DFT results

## HoNiSb in F-43m
HSE03 results
remark: other calculations of this phase find no net moment
net magnetic moment: 3.71 μB/formula unit

## Sr2Pd6Si in P-3m1
DFT (r2SCAN) results
net magnetic moment: 0.00 μB per formula unit